First-principles data

formula & symmetry & method & ∂E$_{g}$/∂p [meV/GPa] & theoretical volume deformation potential of the band gap a$_{V}$ [eV] & theoretical dE_g^dir/d ln V [eV] & B [GPa] \\
\hline
MoNF$_{3}$ & P$\bar{1}$ & r²SCAN+rVV10 & -23.6 & 0.36 & 0.42 & 15.3 \\
orthorhombic Cd$_{2}$SnO$_{4}$ & - & DFT (r2SCAN) & 24.8 & -3.81 & -3.99 & 154 \\
Re$_{2}$P$_{5}$ & P$\bar{1}$ & DFT (r2SCAN) & -8.0 & 1.39 & 1.39 & 174 \\
Ag2In2GeS6 & Cc & DFT (r2SCAN) & -26.6 & 0.97 & 0.97 & 36.5 \\